DFT results

Formula & Space group & Theory & Result \\
\hline
Ca2Pb3Sn3 & P-4m2 & GGA-PBEsol & unit cell volume 217.7 Å³; number of atoms in the cell 8; volume per atom 27.21 Å³ \\
AgS & R-3m & r2SCAN+rVV10 & unit cell volume (hexagonal axes) 258.5 Å³; number of formula units Z 6 \\
CaPd2SiP & I4mm & PET-OMAD-S (machine-learned potential) & unit cell volume 165.9 Å³; number of atoms in the cell 10 \\
B11 TiCu & - & GGA-PBE & cell volume 57.93 Å³; number of atoms in the cell 4; volume per atom 14.48 Å³ \\
Mn2CdSn & I4/mmm & r2SCAN+rVV10 & volume of the unit cell 142.2 Å³; number of formula units Z 2 \\
CuNi2GeO6 & R3 & PET-OMat-S (machine-learned potential) & cell volume (hexagonal axes, Z = 3) 295.2 Å³ \\
fcc Ru & - & GGA-PBEsol & conventional cell volume 53.50 Å³; number of atoms in the cell 4 \\
K3NiO4 & Fmm2 & r2SCAN+U & volume of the conventional unit cell (Z = 4) 545.9 Å³; volume per atom 17.06 Å³ \\
Tl9Te7 & C2/m & r²SCAN & unit cell volume (32 atoms) 1081 Å³ \\
InAl2F7 & Pmc21 & r²SCAN & unit cell volume 250.0 Å³; number of formula units Z 2; volume per atom 12.50 Å³ \\
Bi4As3Se & Pm & r2SCAN+rVV10 & unit-cell volume (8 atoms) 221.4 Å³ \\
Cs3Bi2Cl9 & P-3m1 & r2SCAN+rVV10 & unit-cell volume (Z = 1) 462.4 Å³ \\